- Sc5SnTe5 [C2/m], (100) surface, 12.2 Å film: HSE12s (remark: doubtful: it includes the strain energy of another functional's geometry) surface energy per unit area 1.0 J m-2
- Pd4AuBi [C2/m, No. 12]: r2SCAN shear modulus 29 GPa, Young's modulus E 82 GPa
- Y5Ir3 [P63/mcm, No. 193]: r2SCAN crystal density 9.07 g/cm³, formation energy ΔEcp relative to the most competing phases 49 meV per atom, atomisation energy per atom 6.03 eV/atom, electronic DOS g(EF) 0.59 per eV per atom
- La3CuAl [C2/m, No. 12]: r2SCAN calculated E_gap 0.0 eV
- Sr2InTaO6 [C2/m, No. 12], strontium antisite on the indium site (SrIn), at the allowed chemical potentials that minimize its formation energy: r²SCAN with HSE06 band edges formation energy with the Fermi level at midgap 0.28 eV
- MgPt2Ni [Cmmm], +4.5% shear strain between [010] and [100]: PBEsol lowest optical-branch frequency at the BZ center (negative for an imaginary mode) 66.21 cm⁻¹
- non-crystalline Ge-Se-As (30 at.% Se and 28 at.% As, balance Ge): r²SCAN with HSE06's shift (remark: a learned potential made the glass) n at 1550 nm 3.964
- MnFe2GeH [P4/mmm, No. 123]: r2SCAN magnetization 1.76 T, spin polarization P at the Fermi energy 17 %
- BiSbS2Te [Cm, No. 8]: PET-OMAD-S+D3(BJ) (machine-learned potential) atomic volume 25 Å³ per atom
- HfTi2AuN [P4/mmm, No. 123]: r2SCAN N 2p electron count per atom (filled states) 4.1, mean energy of the filled nitrogen 2p states measured from the Fermi level -5.46 eV
- RhPdSb4 [P21/c]: r2SCAN unscreened Drude plasma frequency ħω_p 3.19 eV, lowest principal unscreened plasma frequency 2.93 eV, lowest plasmon energy 16.76 eV, total solar absorptance of an opaque surface 42 %, visible light transmittance of a 10 nm film 14 %, hyperbolic bandwidth 0.00 eV
- FeTeCl7 [P1], at 8 GPa: rev-vdW-DF2 (remark: doubtful) hole effective mass (harmonic mean over directions) 1.811 mₑ
- Ni6Pt5Ga [Immm, No. 71]: r2SCAN Ga 4p electron count per atom (filled states) 2.5, mean energy of the filled gallium 4p states measured from the Fermi level -4.52 eV
- Cs2AgCdCl5 [Cmc21, No. 36]: r²SCAN+rVV10 average Bader volume per Cs atom 36.4 Å3, average Bader volume per Ag atom 24.9 Å3, average Bader volume per Cd atom 16.6 Å3, average Bader volume per Cl atom 31.9 Å3
- potassium dititanate [C2/m, No. 12]: r2SCAN E_form -2.9 eV/atom
- Sr2RuAuN [P4/mmm, No. 123]: r2SCAN bulk modulus K 76 GPa
- Tl2ZrS3 [P21/m], electrons: r²SCAN+SOC (remark: The undoped crystal's own electrons and holes change the coefficient by 10 μV/K or more up to 10¹⁸ per cm³ at 900 K, and the second set's often at heavier doping and lower temperature too. Those values hang on the gap, and on giving electrons and holes the same relaxation time. r2SCAN usually makes a gap too narrow. HSE06 gives these bands a gap of 1.31 eV) Seebeck coefficient α for a doping density of 1e+18/cm³ at 900 K -530 μV K⁻¹, Seebeck coefficient α for a doping density of 1e+19/cm³ at 900 K -537 μV K⁻¹, Seebeck coefficient α for a doping density of 1e+20/cm³ at 900 K -342 μV K⁻¹, Seebeck coefficient α for a doping density of 1e+21/cm³ at 900 K -152 μV K⁻¹
- Cs2BaTiS5 [P21]: rev-vdW-DF2 E_form -1.5 eV/atom
- lithium metagermanate [Cmc21, No. 36], conduction-band electrons: HSE06+SOC (S²σ/τ)_max at room temperature 3.0 ×10¹⁰ W/(m K² s), (S²σ/τ)_max at T = 600 K 8.3 ×10¹⁰ W/(m K² s), (S²σ/τ)_max at T = 900 K 15 ×10¹⁰ W/(m K² s)
- chalcopyrite CuBSe2, Cu 2p XPS peak, reference: copper, in space group 225: r2SCAN EB measured from E_VBM 932.71 eV, core-electron binding energy shift (ΔCEBE) 0.01 eV, initial-state core-level shift -1.07 eV, screening contribution to the core-level shift 1.07 eV
- LaOsSi3 [I4mm], -1% biaxial strain in the (001) plane: PBEsol lowest optical-branch frequency at the BZ center (negative for an imaginary mode) 124.0 cm⁻¹
- nickel digermanide [Fm-3m, No. 225]: r2SCAN Drude plasma frequency 6.59 eV, rms electron group velocity at EF 8.59 ×10⁵ m/s, interconnect figure of merit ρλ 10.3 ×10⁻¹⁶ Ω m²
- Pm2ScRhO6 [P21/c, No. 14]: r²SCAN shifted to the HSE06 gap zero-frequency electronic refractive index 2.18, ε_inf 4.74, n(589 nm) 2.23, birefringence in the long-wavelength limit 0.047, optical anisotropy Δn (589 nm) 0.053, νd 30
- CuNCO [P21/m, No. 11], biaxial ε∥ = +1.5%, (001) plane: TPSSh calculated E_gap 4.0 eV